Calculated properties

crystal & space group & method & result \\
\hline
Li$_2$NdDyO$_2$Se$_2$ & P4mm & r²SCAN & distance to the next conduction band 0.24 eV; hole mass 0.76 m_e; hole density of states mass 3.8 m_e; effective density of valence states at 300 K 1.9e+20 per cm³ \\
LaSiF7 & P21/c & r²SCAN & distance to the next conduction band 0.00 eV; hole mass 13 m_e; hole density of states mass 17 m_e; effective density of valence states at 300 K 1.8e+21 per cm³; distance to the next valence band 0.00 eV \\